Calculations on a nitrogen monovacancy paired with boron replacing aluminum (V_N–B_Al) in w-AlN with HSE06 (remark: B_Al–v_N can rearrange into a lower defect) yield a defect magnetic moment μ in the q = +3 state of 0 μB, a defect magnetic moment μ in the q = +2 state of 1 μB, a defect magnetic moment μ in the q = +1 state of 0 μB, a defect magnetic moment μ in the q = 0 state of 1 μB and a defect magnetic moment μ in the q = -1 state of 0 μB.
With SCAN, we obtain for CsKSiH₆ (F4̄3m, no. 216) a harmonic mean of the directional hole effective masses of 1.639 m0.
With LDA+SOC, we obtain for Sb₄Te₃ (R3̄m, no. 166) (-1.5% uniaxial strain along [11-20]) a strain energy per atom of 1.050 meV per atom and a uniaxial stress σ (positive in tension) of -0.725 GPa.
With r²SCAN, we obtain for the barium gallium nitride Ba₃Ga₂N₄ (C2/c, no. 15) a mean Bader effective charge Q_B of Ba of 1.37 e, a mean Bader effective charge Q_B of Ga of 1.42 e and a mean Bader effective charge Q_B of N of -1.73 e.